Calculated properties

GeVF5 [C2/c] / r²SCAN+U / net magnetization 0.29 Bohr magnetons per atom
tetragonal Co1 Cu1 Ni2 [P4/mmm, No. 123], (110) surface, 7.0 Å thick / HSE12s (remark: doubtful: the cells may be in different spin or electronic states, so their differences needn't come from the stated change) / net magnetization 1.00 Bohr magnetons per atom